Calculated properties

At the r2SCAN+rVV10 level, Sc3Pt2 [I4/mmm] shows a unit-cell volume of 187.3 Å³ and a number of atoms in the cell of 10.
According to r2SCAN, In [Fmmm] has a cell volume of 213.6 Å³ and a number of atoms in the cell of 8.
According to r2SCAN, MgCd3Hf4Bi4 [Amm2] has a cell volume V of 591.3 Å³ and a number of formula units Z of 2.
According to r2SCAN+D4, IrSbTe [P213] has a volume of the unit cell (Z = 4) of 265.2 Å³ and a volume per atom of 22.10 Å³.